Calculated properties

[r2SCAN+rVV10] non-crystalline Al0.54B0.46O1.5 (remark: a learned potential made the glass): high-frequency dielectric constant ε_∞ = 2.52, ε(0) = 6.51
[r2SCAN+rVV10] non-crystalline Ta0.64Y0.31Ti0.05O2.165 (remark: a learned potential made the glass): high-frequency dielectric constant ε_∞ = 4.15, ε(0) = 17.8
[r2SCAN+rVV10] non-crystalline Sn0.62Ga0.2Hf0.1Si0.08O1.9 (remark: a learned potential made the glass): high-frequency dielectric constant ε_∞ = 3.98, ε(0) = 15.2
[r2SCAN+rVV10] amorphous La49Hf26Ba25 oxynitride with 13% N (remark: a learned potential made the glass): high-frequency dielectric constant ε_∞ = 4.35, ε(0) = 22.1
[r2SCAN+rVV10] non-crystalline Al0.41La0.3Y0.21Hf0.08O1.54 (remark: a learned potential made the glass): high-frequency dielectric constant ε_∞ = 3.62, ε(0) = 18.1
[r2SCAN+rVV10] amorphous In66Al16Ga11Sn7 oxide (remark: a learned potential made the glass): high-frequency dielectric constant ε_∞ = 4.08, ε(0) = 15.0
[r2SCAN+rVV10] non-crystalline La0.52Hf0.48O1.74 (remark: a learned potential made the glass): high-frequency dielectric constant ε_∞ = 4.21, ε(0) = 22.6
[r2SCAN+rVV10] non-crystalline Zn0.65In0.25Al0.1O1.175 (remark: a learned potential made the glass): high-frequency dielectric constant ε_∞ = 4.20, ε(0) = 13.5
[r2SCAN+rVV10] non-crystalline Si0.62Y0.38O1.81 (remark: a learned potential made the glass): high-frequency dielectric constant ε_∞ = 2.87, ε(0) = 9.32
[r2SCAN+rVV10] amorphous Ge23As20In6S51 (remark: a learned potential made the glass): high-frequency dielectric constant ε_∞ = 7.17, ε(0) = 12.1
[r2SCAN+rVV10] non-crystalline Se89Si11 (remark: a learned potential made the glass): high-frequency dielectric constant ε_∞ = 6.40, ε(0) = 7.84
[r2SCAN+rVV10] non-crystalline Al0.55Si0.29Na0.16O1.485 (remark: a learned potential made the glass): high-frequency dielectric constant ε_∞ = 2.43, ε(0) = 6.45
[r2SCAN+rVV10] non-crystalline Al0.54Y0.32Sr0.14OxNy (N/(N+O) = 0.12) (remark: a learned potential made the glass): high-frequency dielectric constant ε_∞ = 3.41, ε(0) = 13.0
[r2SCAN+rVV10] amorphous GeSe (remark: a learned potential made the glass): high-frequency dielectric constant ε_∞ = 12.0, ε(0) = 21.4
[r2SCAN+rVV10] non-crystalline Ti0.55Bi0.45O1.775 (remark: a learned potential made the glass): high-frequency dielectric constant ε_∞ = 5.43, ε(0) = 33.1
[r2SCAN+rVV10] non-crystalline Zr0.9Ba0.1OxNy (N/(N+O) = 0.4) (remark: a learned potential made the glass): high-frequency dielectric constant ε_∞ = 5.85, ε(0) = 27.7